Q: What does DFT-LDA give for cubic Pb3HgSe4 in #215?
A: The volume of the unit cell (Z = 1) is 277.8 Å³.